Computed values

| Formula | Symmetry | Case | Method | Remark | Result |
|---|---|---|---|---|---|
| Al2 Ca2 Ge1 Mn1 Si2 | P3m1, #156 | - | DFT (r2SCAN) | - | magnetic moment 0.00 μB/atom |
| gallium telluride monolayer/rhodium ditelluride | - | - | r2SCAN+rVV10 with HSE06 band edges | this method failed a lab check: a barrier's change between two contacts, against spectra | electron barrier 1.03 eV; hole barrier 1.09 eV |
| AuBr2 | P-1 | - | hybrid DFT (HSE06) | - | calculated band gap 1.14 eV |
| Al2 Sr3 Zn4 | C2/m, #12 | - | DFT (r2SCAN) | - | mean Bader basin volume (Sr) 20.8 Å³; mean Bader basin volume (Zn) 28.9 Å³; mean Bader basin volume (Al) 23.4 Å³ |
| K2AuSb | Cmcm | - | phonons at Γ and the response to a field (r2SCAN) | - | static permittivity, as AMSET was given it 12.2; polar phonon's effective energy 13 meV |
| diamond cubic Si | Fd-3m, #227 | carbon on a lattice site paired with bismuth on a lattice site | DFT (r2SCAN) | - | lowest energy found relative to the nearest pair (charge +1, 3.85 Å apart) -0.08 eV; lowest energy found relative to the nearest pair (charge +1, 4.52 Å apart) 0.05 eV; lowest energy found relative to the nearest pair (charge +1, 5.45 Å apart) 0.00 eV |
| Co2 K1 S2(103) | I4/mmm, #139 | - | DFT (r2SCAN) | - | surface energy 0.46 J/m2 |
| ordered SnSe0.5S1.5 | Pm, #6 | CB electrons | r2SCAN + SOC | - | Seebeck coefficient at 300 K (doping 1e+18 per cm³) -548 μV/K; Seebeck coefficient at 300 K (doping 1e+19 per cm³) -352 μV/K; Seebeck coefficient at 300 K (doping 1e+20 per cm³) -169 μV/K; Seebeck coefficient at 300 K (doping 1e+21 per cm³) -49 μV/K |
| Heusler Co2MnGa(331) | Fm-3m, #225 | - | DFT (r2SCAN) | - | surface energy 2.22 J/m2 |
| ordered Zn0.5Hg0.5Sn0.5Ge0.5P2 | I-4, #82 | - | PET-OMat-S (machine-learned potential) | - | volume 23.2 Å³/atom |
| Ag2NiRhF8 | P2/m | - | r2SCAN+U | - | mean Bader charge (Ag) 1.02 e; mean Bader charge (Ni) 1.51 e; mean Bader charge (Rh) 1.74 e; mean Bader charge (F) -0.66 e |
| Co1 Fe2 Mn1(11-20) | P-6m2, #187 | 7.3 Å film | vdW-DF-C09 | doubtful: it includes the strain energy of another functional's geometry | surface energy 3.76 J/m2 |
| Hf1 Ir2 La1 Ta1 | I-4m2, #119 | - | DFT (r2SCAN) | - | reflectance (450 nm) 44 %; reflectance (550 nm) 50 %; reflectance (633 nm) 52 %; reflectance (650 nm) 51 % |
| K2 Se3 V1 | P-1, #2 | - | DFT (r2SCAN) | - | mean spins within spheres (V) 0.51 μB |
| CuAu-ordered In0.5Al0.5As | P-4m2, #115 | - | HSE06 + SOC | - | undoped Seebeck coefficient (900 K) -521 μV/K |
| Mg1 Se4 V2 | P2/c, #13 | - | r2SCAN+rVV10 | - | calculated least direct gap 0.28 eV |
| YRh4B4 | P42/nmc | S substituting for B, 1 in 16 | DFT (r2SCAN) | - | density of states within about 0.4 eV of the Fermi level 0.361 states/eV per atom |
| Ag1 Al2 Zn1 | C2/m, #12 | - | DFT (r2SCAN) | - | width of hyperbolic range 0.00 eV; mean interband ε2 from 800 to 2500 nm 52 |
| Pm-3m ScRh3(111) on Cmc21 Al4CO4(010) | - | - | r2SCAN+rVV10 | this method failed a lab check: work of separation | work of separation 1.72 J/m² |
| ordered In0.6Al0.4P0.2Sb0.8(010) | Cm, #8 | 4.4 Å film | DFT (r2SCAN) | - | calculated band gap 1.63 eV |
| ordered Ba0.5Sr0.5Ni | Amm2, #38 | - | DFT (r2SCAN) | - | states at the Fermi level 0.53 per eV per atom |
| ordered In1.5Al0.5S3 | I4_1/amd, #141 | magnesium atom occupying an indium lattice site | the study of a defect (r2SCAN, against HSE06's band edges, with one trapped carrier's self-interaction removed) | - | defect's formation energy in mid-gap, under the growth that favours it 0.53 eV |
| kingstonite (Rh3S4) | C2/m | - | DFT (r2SCAN) | - | states at the Fermi level 0.21 per eV per atom |
| Ca8 Ga12 O27 | Cmm2, #35 | - | hybrid DFT (HSE06) | - | calculated least direct gap 4.21 eV; calculated band gap with spin-orbit coupling 4.21 eV; density 3.54 g/cm³; energy above competing phases 32 meV/atom |